r²SCAN+SOC run on tetragonal RbBa4Sb3O (space group I4/mcm), hole-type charge carriers (remark: The undoped crystal's own electrons and holes change the coefficient by 10 μV/K or more up to 10¹⁸ per cm³ at 900 K, and the second set's often at heavier doping and lower temperature too. Those values hang on the gap, and on giving electrons and holes the same relaxation time. r2SCAN usually makes a gap too narrow. HSE06 gives these bands a gap of 1.51 eV) finished: thermopower at 300 K for a doping level of 1e+18 cm⁻³ = 569 μV K⁻¹, thermopower at 300 K for a doping level of 1e+19 cm⁻³ = 372 μV K⁻¹, thermopower at 300 K for a doping level of 1e+20 cm⁻³ = 192 μV K⁻¹, thermopower at 300 K for a doping level of 1e+21 cm⁻³ = 60 μV K⁻¹